Calculated properties

| compound | space group | system | functional | remark | result |
|---|---|---|---|---|---|
| Zr3CoRu2 | P4/mmm | neutral Co vacancy, Co-rich | r²SCAN | - | unrelaxed formation energy 1.53 eV; change of net moment -2.2 μB |
| BiIrS | P2_13, no. 198 | neutral Vac_Bi, at the Bi-rich extreme | r²SCAN | ends as S on Bi's site beside a vacancy of S | unrelaxed formation energy 4.34 eV |
| InAl4Sb5 | Imm2, no. 44 | neutral Vac_Sb, Wyck. 2b, frac. coords. 0 0.5 0.22, Sb-rich environment | r²SCAN+rVV10 | - | unrelaxed formation energy 3.90 eV |
| YRuO3 | Pnma, no. 62 | neutral Vac_Y, at the Y-rich extreme | r²SCAN | - | unrelaxed formation energy 9.48 eV; change of net moment 1 μB |
| SrZnO2 | Pnma, no. 62 | neutral Vac_Sr, at the Sr-rich extreme | r²SCAN | - | unrelaxed formation energy 9.46 eV; change of net moment 0.2 μB |
| CuCrSe2 | R3m, no. 160 | neutral Vac_Se, 3a site (0, 0, 0.4), Se-rich conditions | r²SCAN | - | unrelaxed formation energy 3.37 eV; change of net moment 0.0 μB |
| M-YTaO4 | C2/c | neutral Ta vacancy, Ta-rich | r²SCAN | - | unrelaxed formation energy 19.15 eV; change of net moment 1 μB |
| VNi3Al2 | P4/mmm, no. 123 | neutral Va_V, at the V-rich extreme | r²SCAN | ends as Ni on V's site beside a vacancy of Ni | unrelaxed formation energy 2.48 eV; change of net moment 2.8 μB |
| InO | I4/mmm, no. 139 | neutral Vac_In, at the In-rich extreme | r²SCAN | - | unrelaxed formation energy 6.89 eV; change of net moment 1 μB |
| YAP (YAlO3) | - | neutral Vac_O, O-rich chemical potential, lattice site 4c, frac. coords. [0.48, 0.25, 0.58] | r²SCAN | - | unrelaxed formation energy 7.10 eV; change of net moment 0.0 μB |
| antiperovskite Sr3GeO | Pnma, no. 62 | neutral Vac_Ge, at the Ge-rich extreme | r²SCAN+rVV10 | - | unrelaxed formation energy 3.94 eV; change of net moment 0.0 μB |
| Ca2AlF7 | Pnma, no. 62 | neutral Vac_Al, at the Al-rich extreme | r²SCAN | - | unrelaxed formation energy 19.46 eV; change of net moment 1 μB |
| NaMgAs | P4/nmm | neutral As vacancy, As-rich | r²SCAN | - | unrelaxed formation energy 4.13 eV |
| MoFe2B4 | Immm, no. 71 | neutral Vac_Mo, at the Mo-rich extreme | r²SCAN | - | unrelaxed formation energy 1.93 eV; change of net moment 0.0 μB |
| yttrium gallium garnet (Y3Ga5O12) | - | neutral Vac_O, at the O-rich extreme | r²SCAN | - | unrelaxed formation energy 5.62 eV; change of net moment 0.0 μB |
| Ba3In(BO3)3 | R-3, no. 148 | neutral Vac_O, Wyckoff position 18f (0.05, 0.16, 0.38), in the O-rich limit | r²SCAN | - | unrelaxed formation energy 6.32 eV; change of net moment 0.0 μB |